| formula | functional | remark | result |
|---|---|---|---|
| melt-quenched amorphous HfO$_{2}$–SiO$_{2}$–Ta$_{2}$O$_{5}$ (91.3 mol% HfO$_{2}$, 6.2 mol% SiO$_{2}$, 2.6 mol% Ta$_{2}$O$_{5}$) | r2SCAN+rVV10 | a learned potential made the glass | Born effective charge averaged over Hf atoms 5.02 e; Born effective charge averaged over O atoms -2.45 e; Born effective charge averaged over Si atoms 3.70 e; Born effective charge averaged over Ta atoms 5.60 e |
| melt-quenched amorphous B$_{59}$N$_{30}$H$_{11}$ (density 1.821 g/cm³) | r2SCAN+rVV10 | a learned potential made the glass | Born effective charge averaged over B atoms 1.11 e; Born effective charge averaged over H atoms -0.15 e; Born effective charge averaged over N atoms -2.12 e |
| melt-quenched amorphous TiO$_{2}$–Nb$_{2}$O$_{5}$–PbO (86 mol% TiO$_{2}$, 7.5 mol% Nb$_{2}$O$_{5}$, 6.5 mol% PbO) | r2SCAN+rVV10 | a learned potential made the glass | Born effective charge averaged over Nb atoms 6.50 e; Born effective charge averaged over O atoms -2.67 e; Born effective charge averaged over Pb atoms 3.56 e; Born effective charge averaged over Ti atoms 5.32 e |
| melt-quenched amorphous (Y$_{2}$O$_{3}$)$_{0.312}$(Ta$_{2}$O$_{5}$)$_{0.288}$(TiO$_{2}$)$_{0.4}$ | r2SCAN+rVV10 | a learned potential made the glass | Born effective charge averaged over O atoms -2.42 e; Born effective charge averaged over Ta atoms 5.82 e; Born effective charge averaged over Ti atoms 4.54 e; Born effective charge averaged over Y atoms 4.06 e |